Simulation summary

Crystal; Method; Remark; Insulator density [g/cc]; ε_inf (insulator)
film of a-GaO₀.₉₁N₀.₃₉ on 4H-SiC; r2SCAN; a learned potential made the glass; 5.217; 4.152